Task: estimate the DFT-r2SCAN result for YPd2Tl3 intermetallic in P6/mmm.
Answer: formation energy from the elements -0.18 eV atom⁻¹

Q: What does DFT-r2SCAN give for thallium leucite (AlO6Si2Tl)?
A: The formation energy from the elements is -2.81 eV atom⁻¹.

Q: What does DFT-r2SCAN give for Gd2La2O7S3Si2 in I41/amd?
A: The formation energy from the elements is -3.18 eV atom⁻¹.

Q: What does DFT-PBEsol give for GeNi3PdSi3 in R3?
A: The formation energy from the elements is -0.39 eV atom⁻¹.

Task: estimate the SevenNet-l3i5 (machine-learned potential) result for Nb2SSeTi2 in Imma (remark: doubtful: it includes the strain energy of another functional's geometry).
Answer: formation energy from the elements -0.75 eV atom⁻¹

Task: estimate the DFT-r2SCAN result for BaRhIn2 intermetallic in Cmcm.
Answer: formation energy from the elements -0.59 eV atom⁻¹

Task: estimate the DFT-r2SCAN result for Y6CoPd2 intermetallic in P21/c.
Answer: formation energy from the elements -0.40 eV atom⁻¹

Task: estimate the r2SCAN+rVV10 result for O5PdS2 in Cmcm.
Answer: formation energy from the elements -0.97 eV atom⁻¹

Q: What does DFT-r2SCAN give for yttrium lutetium tungsten oxide (Y3Lu3WO12) in R3?
A: The formation energy from the elements is -3.62 eV atom⁻¹.

Q: What does r2SCAN+rVV10 give for lanthanum aluminum titanium selenide (La3AlTiSe7) in P63?
A: The formation energy from the elements is -1.93 eV atom⁻¹.

Task: estimate the r2SCANh result for bismuth titanium oxide (Bi10Ti12O39) in P1.
Answer: formation energy from the elements -2.47 eV atom⁻¹

Task: estimate the MS-PBEl result for TiAlRu intermetallic in Pmmm (1/1 SL).
Answer: formation energy from the elements -0.56 eV atom⁻¹

Q: What does DFT-r2SCAN give for a random alloy of Sn0.929Si0.071O2 in P42/mnm?
A: The formation energy from the elements is -1.91 eV atom⁻¹.

Q: What does r2SCAN+D3(BJ) give for Ga2Al4P5As in P3m1?
A: The formation energy from the elements is -0.63 eV atom⁻¹.

Q: What does r2SCAN+rVV10 give for Br2ClFK4 in Imma?
A: The formation energy from the elements is -2.24 eV atom⁻¹.

Task: estimate the r2SCAN+rVV10 result for ordered SnSe0.75S0.25 in Pmn21.
Answer: formation energy from the elements -0.43 eV atom⁻¹

Q: What does DFT-r2SCAN give for Gd4Zr3O12 in P-1?
A: The formation energy from the elements is -3.76 eV atom⁻¹.

Task: estimate the DFT-r2SCAN result for a random alloy of WMo (75% Mo) in Im-3m.
Answer: formation energy from the elements 0.00 eV atom⁻¹

Q: What does r2SCAN+rVV10 give for calcium indium neptunium chloride (CaInNpCl6) in P-31c?
A: The formation energy from the elements is -2.20 eV atom⁻¹.

Q: What does vdW-DF give for ClF5Pb2 in I4mm (remark: doubtful: it relaxed to a cell whose proportions differ from the given one's by over 8%)?
A: The formation energy from the elements is -1.99 eV atom⁻¹.

Task: estimate the DFT-HSE06 result for Ta2Co5NiAl4 intermetallic in I4/mmm.
Answer: formation energy from the elements -0.30 eV atom⁻¹

Task: estimate the RPA@r2SCAN result for C2Ge3Pb in P3m1.
Answer: formation energy from the elements 0.79 eV atom⁻¹

Task: estimate the PET-OMat-S (machine-learned potential) result for BCCo2In2Rh4 in I4/mmm.
Answer: formation energy from the elements -0.20 eV atom⁻¹

Q: What does MS1 give for Ba4LiNb2O12Ta in I4/mmm (remark: doubtful: it includes the strain energy of another functional's geometry)?
A: The formation energy from the elements is -3.00 eV atom⁻¹.

Task: estimate the WC result for titanium cobalt nickel germanide (TiCoNi2Ge2) in P4mm (remark: doubtful: it includes the strain energy of another functional's geometry).
Answer: formation energy from the elements -0.34 eV atom⁻¹

Task: estimate the DFT-PBEsol result for cerium iron cobalt phosphide (Ce2FeCo3P4) in C222.
Answer: formation energy from the elements -1.08 eV atom⁻¹

Task: estimate the DFT-r2SCAN result for Pd4SO3 in I-42m.
Answer: formation energy from the elements -0.55 eV atom⁻¹

Task: estimate the DFT (LDA) result for ruthenium aluminum boride (Ru3Al2B2) in Cmmm (remark: doubtful: it includes the strain energy of another functional's geometry).
Answer: formation energy from the elements -0.48 eV atom⁻¹

Task: estimate the r2SCANh result for HO5PSn in P-1.
Answer: formation energy from the elements -1.99 eV atom⁻¹

Q: What does DFT-HSE06 give for S2SeSn4Te in R3m (remark: doubtful: it includes the strain energy of another functional's geometry)?
A: The formation energy from the elements is -0.32 eV atom⁻¹.

Task: estimate the r2SCAN+D4 result for strontium cadmium oxide (SrCd2O3) in Immm.
Answer: formation energy from the elements -1.79 eV atom⁻¹

Q: What does DFT-r2SCAN give for iridium mercury oxide (IrHgO4) in P2/m (remark: doubtful: it includes the strain energy of another functional's geometry)?
A: The formation energy from the elements is -0.36 eV atom⁻¹.